DFT results

TaV3Ru2B4 [Amm2] | r²SCAN | unit-cell volume 209.4 Å³ | number of formula units Z 2
AlBAsSb [R3m] | PBE+D3(BJ) | unit-cell volume (hexagonal axes) 248.1 Å³ | number of formula units Z 3
Mg3SbAs [P3m1] | r²SCAN | unit-cell volume 118.7 Å³ | number of atoms in the cell 5
Li3YTe3 [R-3] | r2SCAN+rVV10 | unit-cell volume (hexagonal axes, Z = 6) 1150 Å³